{"formula": "HfZrTiNi2Pd2As4", "sg": "Pm", "xc": "r2SCAN", "elastic constant (C46) [GPa]": 4.5}
{"formula": "tetragonal Al6MoNb", "sg": "P4/mmm, No. 123", "xc": "r2SCAN", "elastic constant (C11) [GPa]": 255, "elastic constant (C12) [GPa]": 113, "elastic constant (C13) [GPa]": 62.5, "elastic constant (C33) [GPa]": 292, "elastic constant (C44) [GPa]": 115, "elastic constant (C66) [GPa]": 147}
{"formula": "monoclinic TiCrSe4", "sg": "P2/m, No. 10", "xc": "r2SCAN+rVV10", "elastic constant (C11) [GPa]": 108, "elastic constant (C12) [GPa]": 24.3, "elastic constant (C13) [GPa]": 26.2, "elastic constant (C22) [GPa]": 116, "elastic constant (C23) [GPa]": 24.7, "elastic constant (C33) [GPa]": 42.4}
{"formula": "erniggliite (SnTl2As2S6)", "xc": "r2SCAN+rVV10", "elastic constant (C15) [GPa]": 2.1}
{"formula": "monoclinic MoDySr2O6", "sg": "P21/c, No. 14", "xc": "r2SCAN+U", "elastic constant (C11) [GPa]": 228, "elastic constant (C12) [GPa]": 126, "elastic constant (C13) [GPa]": 98.0, "elastic constant (C22) [GPa]": 222, "elastic constant (C23) [GPa]": 88.0, "elastic constant (C33) [GPa]": 243}
{"formula": "orthorhombic Sr3Sb2O", "sg": "Cmcm, No. 63", "xc": "r2SCAN+rVV10", "elastic constant (C11) [GPa]": 67.2, "elastic constant (C12) [GPa]": 29.6, "elastic constant (C13) [GPa]": 20.2, "elastic constant (C22) [GPa]": 99.0, "elastic constant (C23) [GPa]": 21.6, "elastic constant (C33) [GPa]": 73.0}
{"formula": "orthorhombic Ti3Se", "sg": "Cmcm, No. 63", "xc": "r2SCAN", "elastic constant (C11) [GPa]": 220, "elastic constant (C12) [GPa]": 63.6, "elastic constant (C13) [GPa]": 111, "elastic constant (C22) [GPa]": 248, "elastic constant (C23) [GPa]": 94.4, "elastic constant (C33) [GPa]": 213}
{"formula": "triclinic Fe10O11", "sg": "P-1, No. 2", "xc": "r2SCAN+U", "elastic constant (C45) [GPa]": 6.9, "elastic constant (C46) [GPa]": -2.3, "elastic constant (C56) [GPa]": 7.0}
{"formula": "triclinic Pr5C2Cl9", "sg": "P-1, No. 2", "xc": "r2SCAN", "elastic constant (C24) [GPa]": -1.8, "elastic constant (C25) [GPa]": -0.7, "elastic constant (C26) [GPa]": -2.3, "elastic constant (C34) [GPa]": -8.5, "elastic constant (C35) [GPa]": -2.1, "elastic constant (C36) [GPa]": -0.9}
{"formula": "Pd2As", "sg": "Cmc21", "xc": "r2SCAN", "elastic constant (C11) [GPa]": 121, "elastic constant (C12) [GPa]": 104, "elastic constant (C13) [GPa]": 124, "elastic constant (C22) [GPa]": 182, "elastic constant (C23) [GPa]": 107, "elastic constant (C33) [GPa]": 229}
{"formula": "monoclinic C4H6Mn2O6", "sg": "P21/c, No. 14", "xc": "r2SCAN+U+rVV10", "elastic constant (C44) [GPa]": 19.2, "elastic constant (C55) [GPa]": 11.0, "elastic constant (C66) [GPa]": 35.4, "elastic constant (C15) [GPa]": 7.8, "elastic constant (C25) [GPa]": 6.6, "elastic constant (C35) [GPa]": -2.7}
{"formula": "orthorhombic ZnCu2GeSe2S2", "sg": "Fmm2, No. 42", "xc": "r2SCAN", "elastic constant (C44) [GPa]": 43.8, "elastic constant (C55) [GPa]": 46.3, "elastic constant (C66) [GPa]": 20.1}